Calculated properties

At the r2SCAN level, Co2Ni5Ir (space group Immm) shows an average interband ε₂ between 800 and 2500 nm of 58.

At the r2SCAN level, CdPt3O6 (space group Cmmm) shows a bulk elastic modulus of 220 GPa.

At the HSE06 + spin-orbit coupling level, p-type conduction in NaBS2O8 (space group P2/c, No. 13) (remark: The holes are so heavy that they may hop rather than move in bands, which the calculation assumes) shows a S (300 K, doping 1e+18 cm⁻³) of 668 μV/K, a S (300 K, doping 1e+19 cm⁻³) of 470 μV/K, a S (300 K, doping 1e+20 cm⁻³) of 274 μV/K and a S (300 K, doping 1e+21 cm⁻³) of 100 μV/K.

At the r2SCAN level, ErNi2Si2 (space group I4/mmm) shows a nearest-neighbour Ni–Si distance of 2.28 angstrom and a nearest-neighbour Er–Si distance of 3.02 angstrom.